Simulation summary

CuAu5Si (space group P4/mmm) by r2SCAN -> mean atomic volume 16.8 Å3/atom
LiSrNiF6 (space group P-31c) by r2SCAN+U -> n(Ni 3d) per atom summed over filled states 7.6, normalized first moment of the occupied Ni 3d projected density of states about the VBM -4.11 eV, n(F 2p) per atom summed over filled states 5.7, normalized first moment of the occupied F 2p projected density of states about the VBM -1.59 eV
MgZn5Te6 (space group P3m1), +1.6% biaxial strain in the (10-10) plane, other dimensions held by r2SCAN -> softest optical mode frequency at q = 0 (negative if unstable) 24.43 cm⁻¹, mean high-frequency relative permittivity 7.297, mean long-wavelength refractive index 2.701
Pb6Se5 (space group C2/m), conduction electrons by HSE06+SOC -> peak thermoelectric power factor per relaxation time at 300 K 9.8 ×10¹⁰ W/(m K² s), peak thermoelectric power factor per relaxation time at 600 K 20 ×10¹⁰ W/(m K² s), peak thermoelectric power factor per relaxation time at 900 K 18 ×10¹⁰ W/(m K² s)